r2SCAN predicts that LaSc5Ru6 (Immm) has a main component Vzz of the EFG tensor at La of 3.75 ×10²¹ V/m², a ηQ(La) of 0.12, a La quadrupolar coupling constant CQ (absolute value) of 18.7 MHz and a highest pure quadrupole resonance frequency of lanthanum of 4.00 MHz.
r²SCAN+rVV10 gives Ba8PdO2 (C2/m) a main component Vzz of the EFG tensor at O of -0.75 ×10²¹ V/m², a ηQ(O) of 0.37, an O quadrupolar coupling constant CQ (absolute value) of 0.463 MHz and a highest pure quadrupole resonance frequency of oxygen of 0.136 MHz.
r2SCAN gives Ca5Zn4In (P4/mmm) a main component Vzz of the EFG tensor at In of -7.44 ×10²¹ V/m², a ηQ(In) of 0.00, an In quadrupolar coupling constant CQ (absolute value) of 139 MHz and a highest pure quadrupole resonance frequency of indium of 23.1 MHz.
r²SCAN+rVV10 predicts that Na3Eu3GaSb4 (P6_3mc) has a main component Vzz of the EFG tensor at Na of -0.98 ×10²¹ V/m², a ηQ(Na) of 0.66, a Na quadrupolar coupling constant CQ (absolute value) of 2.46 MHz, a highest pure quadrupole resonance frequency of sodium of 1.32 MHz, a main component Vzz of the EFG tensor at Eu of 4.31 ×10²¹ V/m² and a ηQ(Eu) of 0.76.
r2SCAN gives α-tantalum oxide phosphate a main component Vzz of the EFG tensor at Ta of -10.8 ×10²¹ V/m², a ηQ(Ta) of 0.00, a Ta quadrupolar coupling constant CQ (absolute value) of 824 MHz, a highest pure quadrupole resonance frequency of tantalum of 177 MHz, a main component Vzz of the EFG tensor at P of 1.61 ×10²¹ V/m² and a ηQ(P) of 0.00.
r²SCAN+rVV10 predicts that Rb2EuMgBi2 (P-4m2) has a main component Vzz of the EFG tensor at Rb of -1.12 ×10²¹ V/m², a ηQ(Rb) of 0.32, a Rb quadrupolar coupling constant CQ (absolute value) of 3.61 MHz, a highest pure quadrupole resonance frequency of rubidium of 1.83 MHz, a main component Vzz of the EFG tensor at Eu of 2.21 ×10²¹ V/m² and a ηQ(Eu) of 0.00.
r2SCAN gives YScGa6 (P-6m2) a main component Vzz of the EFG tensor at Y of 0.57 ×10²¹ V/m², a ηQ(Y) of 0.00, a main component Vzz of the EFG tensor at Sc of -0.25 ×10²¹ V/m², a ηQ(Sc) of 0.00, a Sc quadrupolar coupling constant CQ (absolute value) of 1.32 MHz and a highest pure quadrupole resonance frequency of scandium of 0.282 MHz.
r²SCAN+U gives Li2NiSn3O8 (R-3m) a main component Vzz of the EFG tensor at Li of 0.021 ×10²¹ V/m², a ηQ(Li) of 0.00, a Li quadrupolar coupling constant CQ (absolute value) of 0.020 MHz, a highest pure quadrupole resonance frequency of lithium of 0.010 MHz, a main component Vzz of the EFG tensor at Ni of -0.45 ×10²¹ V/m² and a ηQ(Ni) of 0.00.
r2SCAN predicts that SrLa2Ge6 (P6/mmm) has a main component Vzz of the EFG tensor at Sr of -0.25 ×10²¹ V/m², a ηQ(Sr) of 0.00, a Sr quadrupolar coupling constant CQ (absolute value) of 1.88 MHz, a highest pure quadrupole resonance frequency of strontium of 0.313 MHz, a main component Vzz of the EFG tensor at La of -1.28 ×10²¹ V/m² and a ηQ(La) of 0.00.
r2SCAN predicts that ScHf3Rh4 (Pmmm) has a main component Vzz of the EFG tensor at Sc of 1.45 ×10²¹ V/m², a ηQ(Sc) of 0.89, a Sc quadrupolar coupling constant CQ (absolute value) of 7.70 MHz and a highest pure quadrupole resonance frequency of scandium of 1.51 MHz.
r2SCAN gives SrPt2Au4 (I4/mmm) a main component Vzz of the EFG tensor at Sr of 1.96 ×10²¹ V/m², a ηQ(Sr) of 0.00, a Sr quadrupolar coupling constant CQ (absolute value) of 14.4 MHz and a highest pure quadrupole resonance frequency of strontium of 2.40 MHz.
r2SCAN predicts that CaRhF5 (C2/c) has a main component Vzz of the EFG tensor at Ca of -2.30 ×10²¹ V/m², a ηQ(Ca) of 0.35, a Ca quadrupolar coupling constant CQ (absolute value) of 2.27 MHz, a highest pure quadrupole resonance frequency of calcium of 0.481 MHz, a main component Vzz of the EFG tensor at Rh of -10.2 ×10²¹ V/m² and a ηQ(Rh) of 0.80.
r2SCAN gives FePt2Cu (P4/mmm) a main component Vzz of the EFG tensor at Fe of -3.45 ×10²¹ V/m², a ηQ(Fe) of 0.00, a main component Vzz of the EFG tensor at Cu of -1.50 ×10²¹ V/m², a ηQ(Cu) of 0.00, a Cu quadrupolar coupling constant CQ (absolute value) of 7.96 MHz and a highest pure quadrupole resonance frequency of copper of 3.98 MHz.
r2SCAN gives TaV2Ir (P42/mmc) a main component Vzz of the EFG tensor at Ta of 21.0 ×10²¹ V/m², a ηQ(Ta) of 0.00, a Ta quadrupolar coupling constant CQ (absolute value) of 1611 MHz, a highest pure quadrupole resonance frequency of tantalum of 345 MHz, a main component Vzz of the EFG tensor at V of 1.99 ×10²¹ V/m² and a ηQ(V) of 0.65.
r²SCAN+rVV10 predicts that PbZnCl4 (I4_1/amd) has a main component Vzz of the EFG tensor at Cl of 10.8 ×10²¹ V/m², a ηQ(Cl) of 0.72, a Cl quadrupolar coupling constant CQ (absolute value) of 21.3 MHz and a highest pure quadrupole resonance frequency of chlorine of 11.5 MHz.
r²SCAN+rVV10 gives IrWTe4 (Cm) a main component Vzz of the EFG tensor at W of 9.16 ×10²¹ V/m² and a ηQ(W) of 0.98.
r2SCAN predicts that BaBi2Nb2O9 (BBN) (I4/mmm) has a main component Vzz of the EFG tensor at Ba of 3.61 ×10²¹ V/m², a ηQ(Ba) of 0.00, a Ba quadrupolar coupling constant CQ (absolute value) of 20.6 MHz, a highest pure quadrupole resonance frequency of barium of 10.3 MHz, a main component Vzz of the EFG tensor at Bi of -18.5 ×10²¹ V/m² and a ηQ(Bi) of 0.00.
r2SCAN predicts that LaRh4Se8 (R-3m) has a main component Vzz of the EFG tensor at La of 0.35 ×10²¹ V/m², a ηQ(La) of 0.00, a La quadrupolar coupling constant CQ (absolute value) of 1.73 MHz and a highest pure quadrupole resonance frequency of lanthanum of 0.371 MHz.
r2SCAN gives Li2VPN4 (I-4) a main component Vzz of the EFG tensor at V of -3.28 ×10²¹ V/m², a ηQ(V) of 0.00, a V quadrupolar coupling constant CQ (absolute value) of 4.12 MHz, a highest pure quadrupole resonance frequency of vanadium of 0.884 MHz, a main component Vzz of the EFG tensor at P of -0.32 ×10²¹ V/m² and a ηQ(P) of 0.00.
r2SCAN gives Ta4FeP (P4/mcc) a main component Vzz of the EFG tensor at P of 6.82 ×10²¹ V/m² and a ηQ(P) of 0.00.
r2SCAN gives YbRh2Ge2 (I4/mmm) a main component Vzz of the EFG tensor at Rh of -0.55 ×10²¹ V/m², a ηQ(Rh) of 0.00, a main component Vzz of the EFG tensor at Ge of 3.78 ×10²¹ V/m², a ηQ(Ge) of 0.00, a Ge quadrupolar coupling constant CQ (absolute value) of 17.9 MHz and a highest pure quadrupole resonance frequency of germanium of 2.98 MHz.
r2SCAN predicts that CoIr (Pmmn) has a main component Vzz of the EFG tensor at Co of -0.93 ×10²¹ V/m², a Co quadrupolar coupling constant CQ (absolute value) of 9.46 MHz and a highest pure quadrupole resonance frequency of cobalt of 2.03 MHz.
r²SCAN+rVV10 gives Cs2KAcBr6 (P2_1/c) a main component Vzz of the EFG tensor at Cs of -2.30 ×10²¹ V/m², a ηQ(Cs) of 0.40, a Cs quadrupolar coupling constant CQ (absolute value) of 0.190 MHz, a highest pure quadrupole resonance frequency of cesium of 0.040 MHz, a main component Vzz of the EFG tensor at K of 0.54 ×10²¹ V/m² and a ηQ(K) of 0.30.
r2SCAN gives HfFeAs (Pnma) a main component Vzz of the EFG tensor at As of 5.75 ×10²¹ V/m², a ηQ(As) of 0.13, an As quadrupolar coupling constant CQ (absolute value) of 43.2 MHz and a highest pure quadrupole resonance frequency of arsenic of 21.7 MHz.